Computed values

| crystal | space group | functional | mean distance from O to its 4 nearest neighbours [Å] | mean distance from S to its 4 nearest neighbours [Å] |
|---|---|---|---|---|
| La₂Pb₂S₃OCl₂ | Pm | HSE06 hybrid DFT | 2.551 | 2.826 |